AlVO4 (Cmcm) by PBEsol -> unit cell volume (24 atoms) 258.9 Å³, volume per atom 10.79 Å³
wurtzite zinc selenide by SevenNet-l3i5 (machine-learned potential) -> unit cell volume (Z = 2) 94.90 Å³
As4Se3SBr4 (Cm) by r2SCAN+D3(BJ) -> unit cell volume 632.9 Å³, number of formula units Z 2, volume per atom 26.37 Å³
CuNb2Ti (P4mm) by r2SCAN -> unit cell volume 64.73 Å³, number of atoms in the cell 4